We ran vdW-DF-C09 on NbMo3Ru4 in P-6m2 and found that its DOS near E$_{F}$ (about ±0.2 eV) is 0.961 states/eV per atom.
We ran r2SCAN+U on Ba5Ho8Mn4O21 in I4/m and found that its average spin moment per Mn atom including induced moments is 5 Bohr magnetons.